First-principles data

- CuIn2 (#225): MS2 cell volume V 242.3 Å³, number of atoms in the cell 12
- VGa (#65): DFT-r2SCAN cell volume V (Z = 2) 54.94 Å³, volume per atom 13.74 Å³
- CsLaFe12O20 (#196): r²SCAN+U cell volume V 2078 Å³, number of atoms in the cell 136, volume per atom 15.28 Å³
- CsSmP2S6 (P21): DFT-r2SCAN cell volume V (Z = 2) 540.4 Å³